Computed values

r2SCAN meta-GGA predicts that PtZn2Al (P6_3/mmc) has a shear modulus μ of 54.2 GPa, a modulus of elasticity of 144 GPa, a Poisson ratio (ν) of 0.32, a mass density of 9.48 g/cm³, a K of 136 GPa and a universal anisotropy index A^U of 0.25. r²SCAN+U predicts that In3VF6 (Pnnm) has a shear modulus μ of 8.7 GPa, a modulus of elasticity of 23.6 GPa, a Poisson ratio (ν) of 0.35, a mass density of 4.63 g/cm³, a K of 24.6 GPa and a universal anisotropy index A^U of 5.2. r2SCAN meta-GGA predicts that AgCuPO4 (Pbca) has a shear modulus μ of 27.1 GPa, a modulus of elasticity of 72.7 GPa, a Poisson ratio (ν) of 0.34, a mass density of 5.24 g/cm³, a K of 74.5 GPa and a universal anisotropy index A^U of 0.67. r2SCAN meta-GGA gives CaRh2Ge2 (I4/mmm) a shear modulus μ of 63.1 GPa, a modulus of elasticity of 160 GPa, a Poisson ratio (ν) of 0.26, a mass density of 7.27 g/cm³, a K of 111 GPa and a universal anisotropy index A^U of 0.23. r2SCAN meta-GGA predicts that SrAgZnSi2 (I-4m2) has a shear modulus μ of 51.6 GPa, a modulus of elasticity of 126 GPa, a Poisson ratio (ν) of 0.22, a mass density of 5.38 g/cm³, a K of 75.5 GPa and a universal anisotropy index A^U of 0.15. r2SCAN meta-GGA gives FeCoB2 (Pmn2_1) a shear modulus μ of 146 GPa, a modulus of elasticity of 370 GPa, a Poisson ratio (ν) of 0.27, a mass density of 7.23 g/cm³, a K of 262 GPa and a universal anisotropy index A^U of 0.47. r2SCAN meta-GGA gives VRu8Si7 (Pm-3m) a shear modulus μ of 110 GPa and a modulus of elasticity of 292 GPa. r2SCAN meta-GGA gives ScPdAuGa (F-43m) a shear modulus μ of 13.0 GPa, a modulus of elasticity of 37.7 GPa, a Poisson ratio (ν) of 0.45, a mass density of 10.4 g/cm³, a K of 130 GPa and a universal anisotropy index A^U of 1.9. r²SCAN+rVV10 predicts that C11H9FN2O2 (P-1) has a shear modulus μ of 7.3 GPa, a modulus of elasticity of 19.0 GPa, a Poisson ratio (ν) of 0.30, a mass density of 1.58 g/cm³, a K of 15.2 GPa and a universal anisotropy index A^U of 3.0. r²SCAN+rVV10 predicts that ZrNbTe3 (C2/m) has a shear modulus μ of 51.9 GPa, a modulus of elasticity of 128 GPa, a Poisson ratio (ν) of 0.23, a mass density of 7.58 g/cm³, a K of 79.8 GPa and a universal anisotropy index A^U of 0.12. r2SCAN meta-GGA predicts that Y3CS2 (Immm) has a shear modulus μ of 74.1 GPa, a modulus of elasticity of 180 GPa, a Poisson ratio (ν) of 0.21, a mass density of 4.80 g/cm³, a K of 104 GPa and a universal anisotropy index A^U of 0.30. r2SCAN meta-GGA gives Ca5Ga2N4 (Cmce) a shear modulus μ of 51.5 GPa, a modulus of elasticity of 126 GPa, a Poisson ratio (ν) of 0.22, a mass density of 3.43 g/cm³, a K of 74.8 GPa and a universal anisotropy index A^U of 0.02. When Ca5Ga2N4 (phase not stated) is measured, the density is 3.42 g/cm³ (orthorhombic, X-ray density). r2SCAN meta-GGA gives Sr8Cr3N8 (C2/m) a shear modulus μ of 34.9 GPa, a modulus of elasticity of 88.3 GPa, a Poisson ratio (ν) of 0.27, a mass density of 4.39 g/cm³, a K of 61.6 GPa and a universal anisotropy index A^U of 0.15. r²SCAN+U gives Fe2MoO6 (P2_1/c) a shear modulus μ of 31 GPa and a modulus of elasticity of 83 GPa. r2SCAN meta-GGA gives As2Te2O9 (Cc) a shear modulus μ of 32.4 GPa, a modulus of elasticity of 80.5 GPa, a Poisson ratio (ν) of 0.24, a mass density of 4.87 g/cm³, a K of 48.9 GPa and a universal anisotropy index A^U of 0.63. r2SCAN meta-GGA predicts that LaMnNi2 (R-3m) has a shear modulus μ of 32.8 GPa, a modulus of elasticity of 86.8 GPa, a Poisson ratio (ν) of 0.32, a mass density of 7.01 g/cm³, a K of 82.2 GPa and a universal anisotropy index A^U of 0.99.